Calculated properties

formula  space group  theory  total spin moment per formula unit [μB]
NbMo2VS8  P-6m2  DFT-LDA  0.30
Nb3As2Te2  R3m  optB86b-vdW  0.00
WSb2O6  P-3  r2SCAN+D4  0.00
Ru11BrClO47  P1  optB86b-vdW  0.00